DFT (r2SCAN) predicts that ThHfN3 [Pbam] has a net moment of 0.00 μB/formula unit.